Simulation summary

Within r2SCAN+rVV10, trigonal MgZn4Se5 [P3m1, trigonal] is found to have a cell volume of 462.8 Å³, a number of formula units Z of 2 and a volume per atom of 23.14 Å³.
monoclinic Ag2Ga2TeS3 [C2, monoclinic] was studied in LDA, where its cell volume (16 atoms) equals 358.4 Å³.
rhombohedral Zn2SSe [R3m, rhombohedral] was studied in PBEsol, where its cell volume (hexagonal axes) equals 249.0 Å³ and its number of formula units Z equals 3.
Within r2SCAN+rVV10, orthorhombic SbAsS3 [Pnma, orthorhombic] is found to have a cell volume (Z = 4) of 473.2 Å³.
Within rev-vdW-DF2, cubic SnI4 [P-43m, cubic] is found to have a cell volume (5 atoms) of 224.5 Å³ and a volume per atom of 44.90 Å³.
monoclinic Ga5Al3N6As2 [Cm, monoclinic] was studied in PBEsol, where its cell volume equals 428.4 Å³, its number of atoms in the cell equals 32 and its volume per atom equals 13.39 Å³.
tetragonal CCl4 [I-42m, tetragonal] was studied in vdW-DF-cx, where its cell volume (Z = 2) equals 260.8 Å³ and its volume per atom equals 26.08 Å³.
Within HSE06+D3, Bi2SSeTe [Pm] is found to have a cell volume (10 atoms) of 300.8 Å³ and a volume per atom of 30.08 Å³.
CdYSn2 [P4/mmm] was studied in r2SCAN-L, where its cell volume (Z = 1) equals 99.98 Å³ and its volume per atom equals 25.00 Å³.
BaCdPb [P63/mmc] was studied in r2SCAN+rVV10, where its cell volume (6 atoms) equals 208.1 Å³.
monoclinic PaIr3B2 [C2/m, monoclinic] was studied in r²SCAN, where its cell volume equals 337.2 Å³ and its number of formula units Z equals 4.
Within r²SCAN, orthorhombic Sr3(Se2O5)(SeO3)Cl2 [Pnma, orthorhombic] is found to have a cell volume (Z = 4) of 1121 Å³.
Within PBE, cubic Cd4Te3Se [P-43m, cubic] is found to have a cell volume (8 atoms) of 276.6 Å³.
hexagonal YNi3Cu2 [P6/mmm, hexagonal] was studied in HISS, where its cell volume equals 82.66 Å³ and its number of atoms in the cell equals 6.
Within r2SCAN+D3, triclinic NaSi3BO8 [P-1, triclinic] is found to have a cell volume (Z = 2) of 289.9 Å³ and a volume per atom of 11.15 Å³.
trigonal LuInAl2O6 [P-3m1, trigonal] was studied in mBEEF, where its cell volume (10 atoms) equals 111.2 Å³ and its volume per atom equals 11.12 Å³.
Within SevenNet-l3i5+D3(BJ) (machine-learned potential), tetragonal Pb2HfZrO6 [P4mm, tetragonal] is found to have a cell volume of 145.6 Å³ and a number of formula units Z of 1.
Within rSCAN, rocksalt ScSe [Fm-3m, cubic] is found to have a cell volume of 162.9 Å³, a number of formula units Z of 4 and a volume per atom of 20.36 Å³.
tetragonal Au2AgCd [P4/mmm, tetragonal] was studied in TM, where its cell volume (4 atoms) equals 70.22 Å³.
rhombohedral La8Ge3Te4S [R-3m, rhombohedral] was studied in r2SCAN+rVV10, where its cell volume (hexagonal axes, 48 atoms) equals 1522 Å³.
Within r²SCAN, Th4Rh6Pd7 [Im-3m] is found to have a cell volume (34 atoms) of 614.7 Å³.
trigonal HfV2SiC4 [P3m1, trigonal] was studied in r²SCAN, where its cell volume (Z = 1) equals 96.77 Å³.
Within r2SCAN+SOC, hexagonal YRuSi [P-6m2, hexagonal] is found to have a cell volume (3 atoms) of 58.80 Å³.
monoclinic K4Cu4AlF15 [Pm, monoclinic] was studied in r²SCAN, where its cell volume (Z = 1) equals 318.0 Å³.